Simulation summary

| Compound | Symmetry | Method | Remark | K/μ | Longitudinal wave speed c_L [km/s] | Transverse speed of sound [km/s] | Mean sound velocity v_m [km/s] | Debye temperature (Θ_D) [K] | κ_ph,min [W/(m·K)] |
|---|---|---|---|---|---|---|---|---|---|
| Li5AlO4 | Pmmn | r2SCAN | - | 1.56 | 8.46 | 4.98 | 5.52 | 784 | 2.3 |
| LiMgAsO4 | Pnma | r2SCAN | - | 1.52 | 6.64 | 3.93 | 4.35 | 587 | 1.7 |
| Y2CuB2 | #65 | r2SCAN | metallic, and in good metals electrons carry most of the heat | 1.87 | 5.57 | 3.11 | 3.46 | 409 | 1.0 |
| CaSnSeS | #25 | r2SCAN+rVV10 | - | 1.73 | 4.42 | 2.52 | 2.80 | 284 | 0.61 |
| Ba2MgAu6Al | #166 | r2SCAN | metallic, and in good metals electrons carry most of the heat | 3.85 | 2.89 | 1.27 | 1.43 | 146 | 0.35 |
| La2Co5Si4 | #69 | r2SCAN | metallic, and in good metals electrons carry most of the heat | 1.85 | 5.73 | 3.21 | 3.57 | 425 | 1.1 |
| PaMnH6 | #166 | r2SCAN | - | 1.81 | 5.06 | 2.85 | 3.18 | 494 | 1.6 |
| Pt5TlAs | #123 | r2SCAN | metallic, and in good metals electrons carry most of the heat | 3.77 | 3.91 | 1.73 | 1.95 | 227 | 0.63 |
| YScRuO6 | #163 | r2SCAN | - | 2.29 | 7.05 | 3.70 | 4.14 | 530 | 1.5 |
| CaSn3S4 | #6 | r2SCAN+rVV10 | - | 2.08 | 3.99 | 2.16 | 2.41 | 249 | 0.56 |
| UMoC2 | Pnma | r2SCAN | metallic, and in good metals electrons carry most of the heat | 1.69 | 6.13 | 3.52 | 3.91 | 500 | 1.3 |
| PdAu2Zn | #139 | r2SCAN | metallic, and in good metals electrons carry most of the heat | 5.74 | 3.53 | 1.33 | 1.51 | 178 | 0.54 |
| Mg4InSn5 | #123 | r2SCAN | metallic, and in good metals electrons carry most of the heat | 5.74 | 3.25 | 1.22 | 1.38 | 142 | 0.38 |
| NbRh5Zn4 | #123 | r2SCAN | metallic, and in good metals electrons carry most of the heat | 3.53 | 5.01 | 2.27 | 2.56 | 317 | 0.92 |
| FeTi3S6 | #148 | r2SCAN | - | 1.33 | 6.02 | 3.68 | 4.07 | 466 | 1.1 |
| Rb2AuAs | Cmcm | r2SCAN+rVV10 | - | 2.41 | 2.46 | 1.27 | 1.42 | 134 | 0.28 |